Simulation summary

compound & space group & method & remark & result \\
\hline
orthorhombic CoAlNO & No. 26 & DFT-PBEsol & not the ground state & volume of the unit cell 85.62 Å³; number of atoms in the cell 8 \\
trigonal Hf2N2S & No. 164 & PET-MAD-S 1.6 (machine-learned potential) & - & unit-cell volume 70.95 Å³; number of atoms in the cell 5 \\
α-MoO3 & Pnma & rev-vdW-DF2 & - & conventional cell volume 204.3 Å³; number of atoms in the cell 16 \\
InAl3PAs3 & Cm & DFT-PBEsol & - & cell volume V 374.6 Å³; number of formula units Z 2 \\